DFT results

formula; space group; theory; rubidium electric field gradient (V_zz) [×10²¹ V/m²]; quadrupole asymmetry parameter for rubidium; unsigned quadrupole coupling constant (QCC) of Rb [MHz]; Rb NQR frequency ν_NQR (highest line) [MHz]; uranium electric field gradient (V_zz) [×10²¹ V/m²]; quadrupole asymmetry parameter for uranium
RbUTaS₆; P312, trigonal; r2SCAN+rVV10; -2.80; 0.00; 9.03; 4.51; -4.38; 0.00